According to r²SCAN, ErNiIn (space group P-62m, #189) has a bulk resistivity times mean free path along the axis where the product is largest of 21.2 ×10⁻¹⁶ Ω m².